Within bond-order (force field), Cd₂SeTe (R3m) is found to have a volume of the unit cell (hexagonal axes) of 367.9 Å³, a number of formula units Z of 3 and a volume per atom of 30.66 Å³.